{"compound": "monoclinic BaSe2O5", "space_group": "P21/c", "method": "DFT (r2SCAN)", "electronic part of the relative permittivity (ε_el)": 3.33, "ionic part of the relative permittivity": 6.04, "RI": 1.82, "Δn": 0.037, "normal-incidence reflectance below the band gap": 0.085, "electronic part of the polarisability (α_el) [Å³ per formula unit]": 13.7}